When W(110) on TaN(001) (rock salt structure) is calculated with r2SCAN+rVV10, the contact angle (CA) is 90 degrees and the metal–substrate distance is 2.24 Å.